Simulation summary

[r2SCAN] Y4As3Se (Pm-3m): magnetic moment per formula unit = 0.00 μB
[r2SCAN+rVV10] monoclinic Tl3Te2S4 (C2/c): total spin moment = 0.00 μB per formula unit
[optB86b-vdW] rhombohedral ZnSnBrF3 (R3m): total magnetic moment = 0.00 μB per formula unit
[r2SCAN] orthorhombic Eu2Cu2In (Immm) (remark: another spin order may be lower): total spin moment = 14.19 μB per formula unit
[WC] trigonal Sr2NiF6 (P-3m1) (remark: another spin order may be lower): net moment = 2.00 μB/formula unit
[r2SCAN] α-Rh2As: total magnetic moment = 0.00 μB per formula unit
[PBEsol] cubic LuGa3 (Pm-3m): total magnetic moment per formula unit = 0.00 μB
[PBEsol] cubic Sr8Ni7H24 (Pm-3m): total magnetic moment per formula unit = 0.00 μB
[r2SCAN+U] monoclinic KLi8CuCo5Si5O20 (Cc): total spin moment = 0.00 μB per formula unit
[r2SCAN] NaHf4IrBi2 (I4/mcm): total magnetic moment per formula unit = 0.00 μB
[r2SCAN] hexagonal Sc5Pt3 (P63/mcm): total magnetic moment = 0.00 μB per formula unit
[r2SCAN+U] monoclinic Ag4Ni2(TeO6)(TeO3) (Cm): total magnetic moment per formula unit = 0.00 μB
[r2SCAN+rVV10] monoclinic Au2SiS4 (P2/m): total magnetic moment per formula unit = 0.00 μB
[optB86b-vdW] triclinic Hg2PdI6 (P-1): total spin moment = 0.00 μB/formula unit
[RPBE] Co3Al2Si3O12 garnet (remark: in its own antiferromagnetic order): total spin moment = 0.00 μB/formula unit
[r2SCAN] monoclinic Pb2BiIn3S8 (C2/m): net moment per formula unit = 0.00 μB
[r2SCAN+rVV10] monoclinic In3AsP2 (Cc): total spin moment = 0.00 μB/formula unit
[r2SCAN] tetragonal ZrFe2Cu (I4/mmm) (remark: the magnetic order is undecided): total magnetic moment per formula unit = 0.00 μB
[BLYP] trigonal Cu5Ni7 (P3m1) (remark: another spin order may be lower): total spin moment = 3.04 μB/formula unit
[HSE06] VCuAu2 (I-4m2) (remark: not the ground state; doubtful: the cell isn't fully relaxed): total magnetic moment per formula unit = 3.20 μB
[r2SCAN] α′-NaV2O5: total magnetic moment = 0.00 μB per formula unit
[r2SCAN+rVV10] Ba4ZnN3F (I4mm): net magnetic moment = 0.00 μB per formula unit
[r2SCAN+rVV10] rhombohedral Mg4VO5 (R-3m): net moment = 0.00 μB/formula unit
[r2SCAN] Cs2NiAs4 (Cccm): total spin moment = 0.00 μB/formula unit
[LDA] rhombohedral AuRuC2O6 (R-3) (remark: doubtful; another spin order may be lower): magnetic moment = 0.98 μB per formula unit
[r2SCAN] rhombohedral lanthanum gallate (R-3c): total magnetic moment = 0.00 μB/formula unit
[HSE06] tetragonal Co4AgRu5 (P4/mmm) (remark: doubtful; another spin order may be lower): magnetic moment per formula unit = 17.03 μB
[r2SCAN+rVV10] monoclinic CaMgCdTe3 (Cc): magnetic moment per formula unit = 0.00 μB
[r2SCAN+rVV10] orthorhombic Cu4AlP2 (Pmm2): net magnetic moment = 0.00 μB per formula unit
[r2SCAN+U] cubic CaCo3Ti4O12 (Im-3) (remark: the magnetic order is undecided): total magnetic moment = 9.0 μB per formula unit
[r2SCAN+rVV10] orthorhombic TiSn2 (Fddd): total magnetic moment per formula unit = 0.00 μB
[r2SCAN] Os2Si (Fm-3m): total magnetic moment = 0.00 μB/formula unit